Simulation summary

According to r²SCAN, Sr$_{2}$AgSn (P4/mmm) has a mean Bader basin volume (Sr) of 21.2 Å³, a mean Bader basin volume (Ag) of 37.5 Å³ and a mean Bader basin volume (Sn) of 44.8 Å³. At the r2SCAN+rVV10 level, Sr4AuN2 (Cmcm) shows a mean Bader basin volume (Sr) of 20.7 Å³, a mean Bader basin volume (Au) of 41.3 Å³ and a mean Bader basin volume (N) of 23.2 Å³. At the r²SCAN level, GaZr$_{4}$N$_{2}$S (P$\bar{6}$m2) shows a mean Bader basin volume (Ga) of 24.4 Å³, a mean Bader basin volume (Zr) of 13.5 Å³, a mean Bader basin volume (N) of 12.7 Å³ and a mean Bader basin volume (S) of 20.4 Å³. According to r²SCAN, MnRh$_{4}$In$_{3}$ (P4/mmm) has a mean Bader basin volume (Mn) of 11.2 Å³, a mean Bader basin volume (Rh) of 17.9 Å³ and a mean Bader basin volume (In) of 14.6 Å³. At the r²SCAN level, Mg$_{5}$In$_{4}$Bi (P4/mmm) shows a mean Bader basin volume (Mg) of 8.5 Å³, a mean Bader basin volume (In) of 38.1 Å³ and a mean Bader basin volume (Bi) of 42.7 Å³. At the r²SCAN level, HfZrFeRh (F$\bar{4}$3m) shows a mean Bader basin volume (Hf) of 14.1 Å³, a mean Bader basin volume (Zr) of 13.7 Å³, a mean Bader basin volume (Fe) of 17.2 Å³ and a mean Bader basin volume (Rh) of 22.5 Å³. At the r2SCAN+rVV10 level, Ba$_{8}$Sb$_{5}$S (I$\bar{4}$) shows a mean Bader basin volume (Ba) of 30.2 Å³, a mean Bader basin volume (Sb) of 53.6 Å³ and a mean Bader basin volume (S) of 40.4 Å³. According to r²SCAN, Y$_{3}$IrIn$_{3}$Ge$_{2}$ (P$\bar{6}$2m) has a mean Bader basin volume (Y) of 16.6 Å³, a mean Bader basin volume (Ir) of 26.3 Å³, a mean Bader basin volume (In) of 21.5 Å³ and a mean Bader basin volume (Ge) of 28.6 Å³. According to r2SCAN+rVV10, C14H14B2CuN2O8S4 (P-1) has a mean Bader basin volume (S) of 25.0 Å³. At the r²SCAN level, SrMg$_{2}$Ir$_{2}$ (I4/mmm) shows a mean Bader basin volume (Sr) of 18.7 Å³, a mean Bader basin volume (Mg) of 6.5 Å³ and a mean Bader basin volume (Ir) of 37.0 Å³. According to r²SCAN, HfNbC2 (R-3m) has a mean Bader basin volume (Hf) of 10.9 Å³, a mean Bader basin volume (Nb) of 11.0 Å³ and a mean Bader basin volume (C) of 12.7 Å³. At the r²SCAN level, MgCuAl$_{4}$ (Cmcm) shows a mean Bader basin volume (Mg) of 6.6 Å³, a mean Bader basin volume (Cu) of 28.4 Å³ and a mean Bader basin volume (Al) of 16.3 Å³. At the r2SCAN+rVV10 level, ScInSe$_{3}$ (Cmc2$_{1}$) shows a mean Bader basin volume (Sc) of 10.8 Å³, a mean Bader basin volume (In) of 17.9 Å³ and a mean Bader basin volume (Se) of 33.0 Å³. At the r²SCAN level, Pa$_{2}$U$_{2}$Se$_{7}$ (Imm2) shows a mean Bader basin volume (Pa) of 20.7 Å³, a mean Bader basin volume (U) of 21.8 Å³ and a mean Bader basin volume (Se) of 27.6 Å³. According to r²SCAN, Sr$_{2}$Ag$_{2}$Ge (C2/m) has a mean Bader basin volume (Sr) of 22.0 Å³, a mean Bader basin volume (Ag) of 33.5 Å³ and a mean Bader basin volume (Ge) of 32.4 Å³. At the r²SCAN level, Hf$_{2}$Ru$_{5}$AlB$_{2}$ (P4/mbm) shows a mean Bader basin volume (Hf) of 12.1 Å³, a mean Bader basin volume (Ru) of 17.3 Å³, a mean Bader basin volume (Al) of 6.0 Å³ and a mean Bader basin volume (B) of 7.6 Å³. At the r²SCAN level, InBO$_{3}$ (Pnma) shows a mean Bader basin volume (In) of 11.4 Å³, a mean Bader basin volume (B) of 1.5 Å³ and a mean Bader basin volume (O) of 13.7 Å³. At the r²SCAN level, Hf$_{2}$CoAl$_{3}$ (P6$_{3}$/mmc) shows a mean Bader basin volume (Hf) of 16.3 Å³, a mean Bader basin volume (Co) of 21.8 Å³ and a mean Bader basin volume (Al) of 14.1 Å³. According to r²SCAN, Mg2Zn2Ga3 (C2/m) has a mean Bader basin volume (Mg) of 7.1 Å³, a mean Bader basin volume (Zn) of 23.3 Å³ and a mean Bader basin volume (Ga) of 21.4 Å³. At the r²SCAN level, V3Cu2 (I4/mmm) shows a mean Bader basin volume (V) of 12.2 Å³ and a mean Bader basin volume (Cu) of 13.6 Å³. According to r²SCAN, Sr$_{2}$AuRhO$_{6}$ (C2/m) has a mean Bader basin volume (Sr) of 16.1 Å³, a mean Bader basin volume (Au) of 18.1 Å³, a mean Bader basin volume (Rh) of 10.6 Å³ and a mean Bader basin volume (O) of 12.9 Å³. According to r²SCAN, Tl$_{2}$MgF$_{8}$ (C2/m) has a mean Bader basin volume (Tl) of 14.0 Å³, a mean Bader basin volume (Mg) of 4.5 Å³ and a mean Bader basin volume (F) of 13.9 Å³. At the r²SCAN level, BaIr$_{3}$Si$_{2}$ (P6/mmm) shows a mean Bader basin volume (Ba) of 21.5 Å³, a mean Bader basin volume (Ir) of 20.8 Å³ and a mean Bader basin volume (Si) of 10.4 Å³. At the r2SCAN+rVV10 level, C8H6BrNS2 (P2_1) shows a mean Bader basin volume (C) of 10.0 Å³, a mean Bader basin volume (H) of 6.2 Å³, a mean Bader basin volume (N) of 15.3 Å³, a mean Bader basin volume (S) of 25.5 Å³ and a mean Bader basin volume (Br) of 34.2 Å³. According to r²SCAN, NbVNi$_{14}$ (P4/mmm) has a mean Bader basin volume (Nb) of 11.8 Å³, a mean Bader basin volume (V) of 9.1 Å³ and a mean Bader basin volume (Ni) of 11.1 Å³. According to r²SCAN, V2RhPt (P4/mmm) has a mean Bader basin volume (V) of 9.8 Å³, a mean Bader basin volume (Rh) of 16.5 Å³ and a mean Bader basin volume (Pt) of 19.1 Å³. At the r²SCAN level, Ti2SiAs3 (P-4m2) shows a mean Bader basin volume (Ti) of 10.0 Å³, a mean Bader basin volume (Si) of 15.1 Å³ and a mean Bader basin volume (As) of 20.6 Å³. At the r²SCAN level, SrCoGa3 (P63/mmc) shows a mean Bader basin volume (Sr) of 18.3 Å³, a mean Bader basin volume (Co) of 14.8 Å³ and a mean Bader basin volume (Ga) of 20.8 Å³. At the r2SCAN+rVV10 level, Bi$_{4}$HgS$_{7}$ (Cm) shows a mean Bader basin volume (Bi) of 22.7 Å³, a mean Bader basin volume (Hg) of 21.7 Å³ and a mean Bader basin volume (S) of 27.3 Å³. At the r²SCAN level, Co$_{3}$NiAlGe$_{3}$ (R3) shows a mean Bader basin volume (Co) of 12.8 Å³, a mean Bader basin volume (Ni) of 11.6 Å³, a mean Bader basin volume (Al) of 5.4 Å³ and a mean Bader basin volume (Ge) of 13.5 Å³. At the r2SCAN+rVV10 level, CsLaHgS3 (Cmcm) shows a mean Bader basin volume (Cs) of 37.8 Å³, a mean Bader basin volume (La) of 20.9 Å³, a mean Bader basin volume (Hg) of 23.4 Å³ and a mean Bader basin volume (S) of 33.1 Å³. According to r2SCAN+rVV10, BaPtCl$_{6}$ (C2/c) has a mean Bader basin volume (Ba) of 25.4 Å³, a mean Bader basin volume (Pt) of 14.2 Å³ and a mean Bader basin volume (Cl) of 28.5 Å³.